DFT results

Crystal, Symmetry, Case, Theory, Mean-field Néel temperature T_N from HSE06 energy mapping [K], Weiss temperature θ from exchange constants fitted to HSE06 spin-configuration energies [K]
K2CuCl4, P42/mnm, transition: Néel, HSE06 fit to orders, 8, -14